Computed values

* BaCa2MgSi2O8 (P-3), holes in the valence band: HSE06 + spin-orbit coupling (remark: The holes are so heavy that they may hop rather than move in bands, which the calculation assumes) Seebeck coefficient at 300 K (doping 1e+18 per cm³) 772 μV/K, Seebeck coefficient at 300 K (doping 1e+19 per cm³) 574 μV/K, Seebeck coefficient at 300 K (doping 1e+20 per cm³) 377 μV/K, Seebeck coefficient at 300 K (doping 1e+21 per cm³) 189 μV/K
* MoO3 (Cmcm), conduction-band electrons: r²SCAN + spin-orbit coupling (remark: The undoped crystal's own electrons and holes change the coefficient by 10 μV/K or more up to 10¹⁹ per cm³ at 600 K and up to 10²⁰ at 900 K, and the second set's often at heavier doping and lower temperature too. Those values hang on the gap, and on giving electrons and holes the same relaxation time. r2SCAN usually makes a gap too narrow. HSE06 gives these bands a gap of 1.10 eV) Seebeck coefficient at 300 K (doping 1e+18 per cm³) -455 μV/K, Seebeck coefficient at 300 K (doping 1e+19 per cm³) -262 μV/K, Seebeck coefficient at 300 K (doping 1e+20 per cm³) -86 μV/K, Seebeck coefficient at 300 K (doping 1e+21 per cm³) -17 μV/K
* ordered Mg0.5Cd0.5Te (Cm), conduction-band electrons: r²SCAN + spin-orbit coupling Seebeck coefficient at 300 K (doping 1e+18 per cm³) -260 μV/K, Seebeck coefficient at 300 K (doping 1e+19 per cm³) -98 μV/K, Seebeck coefficient at 300 K (doping 1e+20 per cm³) -26 μV/K
* Ba3SiO (Imma), electrons: r²SCAN + spin-orbit coupling (remark: The undoped crystal's own electrons and holes change the coefficient by 10 μV/K or more up to 10¹⁸ per cm³ at 300 K, up to 10¹⁹ at 600 K and up to 10²⁰ at 900 K, and the second set's often at heavier doping and lower temperature too. Those values hang on the gap, and on giving electrons and holes the same relaxation time. r2SCAN usually makes a gap too narrow. HSE06 gives these bands a gap of 0.34 eV) Seebeck coefficient at 300 K (doping 1e+18 per cm³) -363 μV/K, Seebeck coefficient at 300 K (doping 1e+19 per cm³) -213 μV/K, Seebeck coefficient at 300 K (doping 1e+20 per cm³) -98 μV/K, Seebeck coefficient at 300 K (doping 1e+21 per cm³) -33 μV/K
* LaSbO4 (P21/c), electrons: HSE06 + spin-orbit coupling Seebeck coefficient at 300 K (doping 1e+18 per cm³) -406 μV/K, Seebeck coefficient at 300 K (doping 1e+19 per cm³) -215 μV/K, Seebeck coefficient at 300 K (doping 1e+20 per cm³) -71 μV/K
* HgP2 (Pna2_1), holes in the valence band: r²SCAN + spin-orbit coupling Seebeck coefficient at 300 K (doping 1e+18 per cm³) 523 μV/K, Seebeck coefficient at 300 K (doping 1e+19 per cm³) 328 μV/K, Seebeck coefficient at 300 K (doping 1e+20 per cm³) 155 μV/K, Seebeck coefficient at 300 K (doping 1e+21 per cm³) 70 μV/K
* AgAsS (Pnma), conduction-band electrons: HSE06 + spin-orbit coupling Seebeck coefficient at 300 K (doping 1e+18 per cm³) -464 μV/K, Seebeck coefficient at 300 K (doping 1e+19 per cm³) -272 μV/K, Seebeck coefficient at 300 K (doping 1e+20 per cm³) -123 μV/K, Seebeck coefficient at 300 K (doping 1e+21 per cm³) -31 μV/K
* SrLa2HfO6 (R3), conduction-band electrons: r²SCAN + spin-orbit coupling Seebeck coefficient at 300 K (doping 1e+18 per cm³) -442 μV/K, Seebeck coefficient at 300 K (doping 1e+19 per cm³) -249 μV/K, Seebeck coefficient at 300 K (doping 1e+20 per cm³) -91 μV/K, Seebeck coefficient at 300 K (doping 1e+21 per cm³) -48 μV/K
* scheelite-type LuVO4 (I41/a), electrons: HSE06 + spin-orbit coupling Seebeck coefficient at 300 K (doping 1e+18 per cm³) -614 μV/K, Seebeck coefficient at 300 K (doping 1e+19 per cm³) -416 μV/K, Seebeck coefficient at 300 K (doping 1e+20 per cm³) -225 μV/K, Seebeck coefficient at 300 K (doping 1e+21 per cm³) -81 μV/K
* TiSn9O20 (C2/m), conduction-band electrons: HSE06 + spin-orbit coupling Seebeck coefficient at 300 K (doping 1e+18 per cm³) -330 μV/K, Seebeck coefficient at 300 K (doping 1e+19 per cm³) -147 μV/K, Seebeck coefficient at 300 K (doping 1e+20 per cm³) -43 μV/K
* ZnAl2Se2S2 (C2), conduction-band electrons: r²SCAN + spin-orbit coupling Seebeck coefficient at 300 K (doping 1e+18 per cm³) -346 μV/K, Seebeck coefficient at 300 K (doping 1e+19 per cm³) -164 μV/K, Seebeck coefficient at 300 K (doping 1e+20 per cm³) -56 μV/K
* Y3CuO6 (P-1), holes in the valence band: r²SCAN + spin-orbit coupling (remark: The undoped crystal's own electrons and holes change the coefficient by 10 μV/K or more up to 10¹⁸ per cm³ at 900 K, and the second set's often at heavier doping and lower temperature too. Those values hang on the gap, and on giving electrons and holes the same relaxation time. r2SCAN usually makes a gap too narrow. HSE06 gives these bands a gap of 2.26 eV) Seebeck coefficient at 300 K (doping 1e+18 per cm³) 698 μV/K, Seebeck coefficient at 300 K (doping 1e+19 per cm³) 500 μV/K, Seebeck coefficient at 300 K (doping 1e+20 per cm³) 301 μV/K, Seebeck coefficient at 300 K (doping 1e+21 per cm³) 100 μV/K
* Zn2Ge3O8 (P4332), electrons: HSE06 + spin-orbit coupling Seebeck coefficient at 300 K (doping 1e+18 per cm³) -340 μV/K, Seebeck coefficient at 300 K (doping 1e+19 per cm³) -157 μV/K, Seebeck coefficient at 300 K (doping 1e+20 per cm³) -42 μV/K
* hexagonal WO3 (P6_3/mcm), holes in the valence band: HSE06 + spin-orbit coupling Seebeck coefficient at 300 K (doping 1e+18 per cm³) 717 μV/K, Seebeck coefficient at 300 K (doping 1e+19 per cm³) 519 μV/K, Seebeck coefficient at 300 K (doping 1e+20 per cm³) 321 μV/K, Seebeck coefficient at 300 K (doping 1e+21 per cm³) 129 μV/K
* stannite CuZn2GaS4, conduction-band electrons: r²SCAN + spin-orbit coupling Seebeck coefficient at 300 K (doping 1e+18 per cm³) -284 μV/K, Seebeck coefficient at 300 K (doping 1e+19 per cm³) -114 μV/K, Seebeck coefficient at 300 K (doping 1e+20 per cm³) -31 μV/K
* BaS2 (C2/c), electrons: HSE06 + spin-orbit coupling Seebeck coefficient at 300 K (doping 1e+18 per cm³) -675 μV/K, Seebeck coefficient at 300 K (doping 1e+19 per cm³) -477 μV/K, Seebeck coefficient at 300 K (doping 1e+20 per cm³) -284 μV/K, Seebeck coefficient at 300 K (doping 1e+21 per cm³) -104 μV/K
* PtP2O7 (P2_1/c), conduction-band electrons: r²SCAN + spin-orbit coupling Seebeck coefficient at 300 K (doping 1e+18 per cm³) -567 μV/K, Seebeck coefficient at 300 K (doping 1e+19 per cm³) -369 μV/K, Seebeck coefficient at 300 K (doping 1e+20 per cm³) -174 μV/K, Seebeck coefficient at 300 K (doping 1e+21 per cm³) -71 μV/K
* ScSe2 (C2/m), holes in the valence band: HSE06 + spin-orbit coupling Seebeck coefficient at 300 K (doping 1e+18 per cm³) 430 μV/K, Seebeck coefficient at 300 K (doping 1e+19 per cm³) 237 μV/K, Seebeck coefficient at 300 K (doping 1e+20 per cm³) 84 μV/K, Seebeck coefficient at 300 K (doping 1e+21 per cm³) 35 μV/K
* Li2O2 (Pnma), conduction-band electrons: r²SCAN + spin-orbit coupling Seebeck coefficient at 300 K (doping 1e+18 per cm³) -738 μV/K, Seebeck coefficient at 300 K (doping 1e+19 per cm³) -540 μV/K, Seebeck coefficient at 300 K (doping 1e+20 per cm³) -342 μV/K, Seebeck coefficient at 300 K (doping 1e+21 per cm³) -149 μV/K
* CsAlBr4 (Pnma), holes in the valence band: r²SCAN + spin-orbit coupling Seebeck coefficient at 300 K (doping 1e+18 per cm³) 663 μV/K, Seebeck coefficient at 300 K (doping 1e+19 per cm³) 465 μV/K, Seebeck coefficient at 300 K (doping 1e+20 per cm³) 269 μV/K, Seebeck coefficient at 300 K (doping 1e+21 per cm³) 90 μV/K
* Ti3B4 (Immm), conduction-band electrons: HSE06 + spin-orbit coupling Seebeck coefficient at 300 K (doping 1e+18 per cm³) 0 μV/K, Seebeck coefficient at 300 K (doping 1e+19 per cm³) 0 μV/K, Seebeck coefficient at 300 K (doping 1e+20 per cm³) 0 μV/K, Seebeck coefficient at 300 K (doping 1e+21 per cm³) -1 μV/K
* LiY3Si2O8F2 (C2/c), conduction-band electrons: HSE06 + spin-orbit coupling Seebeck coefficient at 300 K (doping 1e+18 per cm³) -451 μV/K, Seebeck coefficient at 300 K (doping 1e+19 per cm³) -258 μV/K, Seebeck coefficient at 300 K (doping 1e+20 per cm³) -95 μV/K
* LaPdSbO6 (P-31c), holes in the valence band: HSE06 + spin-orbit coupling (remark: The holes are so heavy that they may hop rather than move in bands, which the calculation assumes) Seebeck coefficient at 300 K (doping 1e+18 per cm³) 782 μV/K, Seebeck coefficient at 300 K (doping 1e+19 per cm³) 584 μV/K, Seebeck coefficient at 300 K (doping 1e+20 per cm³) 387 μV/K, Seebeck coefficient at 300 K (doping 1e+21 per cm³) 197 μV/K
* HfGeTe (P4/nmm), conduction-band electrons: HSE06 + spin-orbit coupling Seebeck coefficient at 300 K (doping 1e+21 per cm³) 2 μV/K
* Zr2FePdSb2 (I-42d), holes: r²SCAN + spin-orbit coupling (remark: The undoped crystal's own electrons and holes change the coefficient by 10 μV/K or more up to 10¹⁸ per cm³ at 600 K and up to 10¹⁹ at 900 K, and the second set's often at heavier doping and lower temperature too. Those values, of which some even have their sign reversed, hang on the gap, and on giving electrons and holes the same relaxation time. HSE06 gives these bands a gap of 1.12 eV) Seebeck coefficient at 300 K (doping 1e+18 per cm³) 705 μV/K, Seebeck coefficient at 300 K (doping 1e+19 per cm³) 507 μV/K, Seebeck coefficient at 300 K (doping 1e+20 per cm³) 312 μV/K, Seebeck coefficient at 300 K (doping 1e+21 per cm³) 137 μV/K
* Lu2Ge2O7 (P4_12_12), holes in the valence band: r²SCAN + spin-orbit coupling (remark: The holes are so heavy that they may hop rather than move in bands, which the calculation assumes) Seebeck coefficient at 300 K (doping 1e+18 per cm³) 759 μV/K, Seebeck coefficient at 300 K (doping 1e+19 per cm³) 560 μV/K, Seebeck coefficient at 300 K (doping 1e+20 per cm³) 363 μV/K, Seebeck coefficient at 300 K (doping 1e+21 per cm³) 172 μV/K
* Sr6Si2NF (Fm-3m), holes in the valence band: r²SCAN + spin-orbit coupling (remark: The undoped crystal's own electrons and holes change the coefficient by 10 μV/K or more up to 10¹⁹ per cm³ at 600 K and up to 10¹⁹ at 900 K, and the second set's often at heavier doping and lower temperature too. Those values hang on the gap, and on giving electrons and holes the same relaxation time. r2SCAN usually makes a gap too narrow. HSE06 gives these bands a gap of 0.38 eV) Seebeck coefficient at 300 K (doping 1e+18 per cm³) 351 μV/K, Seebeck coefficient at 300 K (doping 1e+19 per cm³) 178 μV/K, Seebeck coefficient at 300 K (doping 1e+20 per cm³) 59 μV/K, Seebeck coefficient at 300 K (doping 1e+21 per cm³) 19 μV/K
* ScAl3C3 (P6_3/mmc), holes in the valence band: HSE06 + spin-orbit coupling Seebeck coefficient at 300 K (doping 1e+18 per cm³) 412 μV/K, Seebeck coefficient at 300 K (doping 1e+19 per cm³) 221 μV/K, Seebeck coefficient at 300 K (doping 1e+20 per cm³) 74 μV/K
* half-Heusler ScNiBi (F-43m), holes in the valence band: HSE06 + spin-orbit coupling Seebeck coefficient at 300 K (doping 1e+18 per cm³) 186 μV/K, Seebeck coefficient at 300 K (doping 1e+19 per cm³) 248 μV/K, Seebeck coefficient at 300 K (doping 1e+20 per cm³) 94 μV/K, Seebeck coefficient at 300 K (doping 1e+21 per cm³) 23 μV/K
* BaZrN2 (P4/nmm), electrons: HSE06 + spin-orbit coupling Seebeck coefficient at 300 K (doping 1e+18 per cm³) -458 μV/K, Seebeck coefficient at 300 K (doping 1e+19 per cm³) -260 μV/K, Seebeck coefficient at 300 K (doping 1e+20 per cm³) -75 μV/K
* BiSb3S6 (P21/m), electrons: HSE06 + spin-orbit coupling Seebeck coefficient at 300 K (doping 1e+18 per cm³) -429 μV/K, Seebeck coefficient at 300 K (doping 1e+19 per cm³) -234 μV/K, Seebeck coefficient at 300 K (doping 1e+20 per cm³) -75 μV/K
* Al(OH)2Cl·2H2O (C2/c), electrons: HSE06 + spin-orbit coupling Seebeck coefficient at 300 K (doping 1e+18 per cm³) -400 μV/K, Seebeck coefficient at 300 K (doping 1e+19 per cm³) -210 μV/K, Seebeck coefficient at 300 K (doping 1e+20 per cm³) -67 μV/K